Compound & Symmetry & Method & Result \\
\hline
Al$_{4}$Pt$_{2}$Ni & R$\bar{3}$m & r2SCAN & formation energy relative to the convex hull 20 meV per atom; cohesive energy E$_{c}$ 5.29 eV atom⁻¹; electronic density of states at the Fermi level N(E$_{F}$) 0.40 per eV per atom; γ$_{bare}$ 6.58 mJ/(mol K²); density ρ 8.94 g/cc; SOC-corrected formation energy -0.937 eV atom⁻¹ \\
Bi$_{4}$SnIn$_{15}$ & P4/mmm & r²SCAN+rVV10 & formation energy relative to the convex hull 54 meV per atom; cohesive energy E$_{c}$ 2.63 eV atom⁻¹; electronic density of states at the Fermi level N(E$_{F}$) 0.43 per eV per atom; γ$_{bare}$ 20.2 mJ/(mol K²); density ρ 8.15 g/cc; SOC-corrected formation energy 0.037 eV atom⁻¹ \\
ZnAg$_{4}$Mg$_{5}$ & P4/mmm & r2SCAN & formation energy relative to the convex hull 12 meV per atom; cohesive energy E$_{c}$ 2.34 eV atom⁻¹; electronic density of states at the Fermi level N(E$_{F}$) 0.26 per eV per atom; γ$_{bare}$ 6.2 mJ/(mol K²); density ρ 5.74 g/cc \\
Co$_{3}$GeN & Cmcm & r2SCAN & formation energy relative to the convex hull 123 meV per atom; cohesive energy E$_{c}$ 4.51 eV atom⁻¹; electronic density of states at the Fermi level N(E$_{F}$) 0.28 per eV per atom; γ$_{bare}$ 3.35 mJ/(mol K²); density ρ 8.51 g/cc \\
Hg$_{2}$SbP & R3m & r²SCAN+rVV10 & formation energy relative to the convex hull 91 meV per atom; cohesive energy E$_{c}$ 1.87 eV atom⁻¹; electronic density of states at the Fermi level N(E$_{F}$) 0.33 per eV per atom; γ$_{bare}$ 3.12 mJ/(mol K²); density ρ 9.50 g/cc; SOC-corrected formation energy 0.093 eV atom⁻¹ \\
AlPt$_{4}$Zr$_{2}$Si$_{3}$ & P$\bar{4}$m2 & r2SCAN & formation energy relative to the convex hull 76 meV per atom; cohesive energy E$_{c}$ 6.20 eV atom⁻¹; electronic density of states at the Fermi level N(E$_{F}$) 0.26 per eV per atom; γ$_{bare}$ 6.2 mJ/(mol K²); density ρ 10.93 g/cc; SOC-corrected formation energy -1.022 eV atom⁻¹ \\
InFe$_{6}$La$_{12}$ & Im$\bar{3}$ & r2SCAN & formation energy relative to the convex hull 148 meV per atom; cohesive energy E$_{c}$ 4.02 eV atom⁻¹; electronic density of states at the Fermi level N(E$_{F}$) 0.97 per eV per atom; γ$_{bare}$ 43.3 mJ/(mol K²); density ρ 6.40 g/cc \\
MnNa$_{2}$I$_{5}$ & Cm & r²SCAN+U+rVV10 & formation energy relative to the convex hull 124 meV per atom; electronic density of states at the Fermi level N(E$_{F}$) 0.19 per eV per atom; γ$_{bare}$ 3.60 mJ/(mol K²); density ρ 4.08 g/cc; SOC-corrected formation energy -0.921 eV atom⁻¹ \\
Zn$_{8}$Ag$_{4}$Ca & I4/mmm & r2SCAN & formation energy relative to the convex hull 81 meV per atom; cohesive energy E$_{c}$ 2.04 eV atom⁻¹; electronic density of states at the Fermi level N(E$_{F}$) 0.34 per eV per atom; γ$_{bare}$ 10.5 mJ/(mol K²); density ρ 7.51 g/cc \\
AlPrSi$_{2}$ & P$\bar{3}$m1 & r2SCAN & formation energy relative to the convex hull 27 meV per atom; electronic density of states at the Fermi level N(E$_{F}$) 0.26 per eV per atom; γ$_{bare}$ 2.44 mJ/(mol K²); density ρ 4.39 g/cc \\
AlGa$_{2}$Y$_{3}$ & Pnma & r2SCAN & formation energy relative to the convex hull 55 meV per atom; cohesive energy E$_{c}$ 4.22 eV atom⁻¹; electronic density of states at the Fermi level N(E$_{F}$) 0.55 per eV per atom; γ$_{bare}$ 7.80 mJ/(mol K²); density ρ 4.94 g/cc \\
AlFe$_{5}$Zr$_{4}$ & P4/mmm & r2SCAN & formation energy relative to the convex hull 203 meV per atom; cohesive energy E$_{c}$ 5.03 eV atom⁻¹; electronic density of states at the Fermi level N(E$_{F}$) 0.35 per eV per atom; γ$_{bare}$ 8.2 mJ/(mol K²); density ρ 7.12 g/cc \\